Calculated properties

compound, space group, theory, result
Hf2Pd2GaSb, I-42d, r²SCAN, electron effective mass mn* (density of states) 0.77 m_0; Nc at 300 K 1.7e+19 per cm³; CB1–CB2 separation 0.00 eV; effective hole mass 0.70 m_0; DOS effective mass m*_DOS (holes) 2.7 m_0; effective valence band density of states (300 K) 1.1e+20 per cm³
NaSrCrH6, F-43m, r²SCAN, electron effective mass mn* (density of states) 2.7 m_0; Nc at 300 K 1.1e+20 per cm³; energy difference from the first conduction band to the next with the same spin 0.39 eV; DOS effective mass m*_DOS (holes) 32 m_0; effective valence band density of states (300 K) 4.6e+21 per cm³; splitting between the top valence band and the next same-spin band 0.00 eV
Rb2Mg2BiSb, P4mm, r2SCAN+rVV10, electron effective mass mn* (density of states) 0.13 m_0; Nc at 300 K 1.2e+18 per cm³; CB1–CB2 separation 0.04 eV; effective hole mass 0.57 m_0; DOS effective mass m*_DOS (holes) 2.0 m_0; effective valence band density of states (300 K) 6.9e+19 per cm³
YbFeOSe, P6_3mc, r²SCAN, electron effective mass mn* (density of states) 6.1 m_0; Nc at 300 K 3.8e+20 per cm³; energy difference from the first conduction band to the next with the same spin 0.00 eV; DOS effective mass m*_DOS (holes) 40 m_0; effective valence band density of states (300 K) 6.4e+21 per cm³; splitting between the top valence band and the next same-spin band 0.00 eV
KNpS2, R-3m, r2SCAN+rVV10, electron effective mass mn* (density of states) 0.81 m_0; Nc at 300 K 1.8e+19 per cm³; energy difference from the first conduction band to the next with the same spin 0.63 eV; spin splitting between the conduction band edges 0.51 eV; effective hole mass 1.0 m_0; DOS effective mass m*_DOS (holes) 1.8 m_0
C16H13Br4N, P-1, r2SCAN+rVV10, electron effective mass mn* (density of states) 6.2 m_0; Nc at 300 K 3.8e+20 per cm³; CB1–CB2 separation 0.22 eV; effective hole mass 8.4 m_0; DOS effective mass m*_DOS (holes) 8.3 m_0; effective valence band density of states (300 K) 6e+20 per cm³
BaCeCl5, C2/c, r2SCAN+U, electron effective mass mn* (density of states) 18 m_0; Nc at 300 K 2e+21 per cm³; energy difference from the first conduction band to the next with the same spin 0.00 eV; spin splitting between the conduction band edges 0.87 eV; DOS effective mass m*_DOS (holes) 17 m_0; effective valence band density of states (300 K) 1.7e+21 per cm³
RbPaOS2, P21/m, r2SCAN+rVV10, electron effective mass mn* (density of states) 22 m_0; Nc at 300 K 2.6e+21 per cm³; CB1–CB2 separation 0.00 eV; effective hole mass 4.0 m_0; DOS effective mass m*_DOS (holes) 5.5 m_0; effective valence band density of states (300 K) 3.2e+20 per cm³
SrCaTi2O6, Pmc2_1, r²SCAN, electron effective mass mn* (density of states) 1.2 m_0; Nc at 300 K 3.1e+19 per cm³; CB1–CB2 separation 0.02 eV; effective hole mass 3.0 m_0; DOS effective mass m*_DOS (holes) 7.3 m_0; effective valence band density of states (300 K) 4.9e+20 per cm³
MgAmSi2O6, C2/c, r²SCAN, electron effective mass mn* (density of states) 0.41 m_0; Nc at 300 K 6.5e+18 per cm³; energy difference from the first conduction band to the next with the same spin 1.36 eV; DOS effective mass m*_DOS (holes) 30 m_0; effective valence band density of states (300 K) 4.1e+21 per cm³; splitting between the top valence band and the next same-spin band 0.00 eV
Ba3PbBr4F4, P4mm, r2SCAN+rVV10, electron effective mass mn* (density of states) 0.80 m_0; Nc at 300 K 1.8e+19 per cm³; CB1–CB2 separation 0.99 eV; effective hole mass 4.8 m_0; DOS effective mass m*_DOS (holes) 9.1 m_0; effective valence band density of states (300 K) 6.9e+20 per cm³
NaCu2CmF8, I422, r²SCAN, electron effective mass mn* (density of states) 3.2 m_0; Nc at 300 K 1.5e+20 per cm³; energy difference from the first conduction band to the next with the same spin 0.22 eV; spin splitting between the conduction band edges 3.00 eV; effective hole mass 26 m_0; DOS effective mass m*_DOS (holes) 9.0 m_0
C18H18O5, C2, r2SCAN+rVV10, electron effective mass mn* (density of states) 6.8 m_0; Nc at 300 K 4.4e+20 per cm³; CB1–CB2 separation 0.06 eV; effective hole mass 4.5 m_0; DOS effective mass m*_DOS (holes) 7.4 m_0; effective valence band density of states (300 K) 5.1e+20 per cm³
Tl2CeNp2S6, C2/m, r2SCAN+rVV10, electron effective mass mn* (density of states) 1.5 m_0; Nc at 300 K 4.4e+19 per cm³; energy difference from the first conduction band to the next with the same spin 0.10 eV; spin splitting between the conduction band edges 0.78 eV; effective hole mass 5.2 m_0; DOS effective mass m*_DOS (holes) 6.2 m_0
potassium aluminum tetrafluoride, P2_1/m, r²SCAN, electron effective mass mn* (density of states) 0.57 m_0; Nc at 300 K 1.1e+19 per cm³; CB1–CB2 separation 2.02 eV; effective hole mass 8.0 m_0; DOS effective mass m*_DOS (holes) 15 m_0; effective valence band density of states (300 K) 1.4e+21 per cm³
Cr2XeF10, P-1, r2SCAN+U+rVV10, electron effective mass mn* (density of states) 12 m_0; Nc at 300 K 1e+21 per cm³; energy difference from the first conduction band to the next with the same spin 0.02 eV; spin splitting between the conduction band edges 0.77 eV; DOS effective mass m*_DOS (holes) 19 m_0; effective valence band density of states (300 K) 2.1e+21 per cm³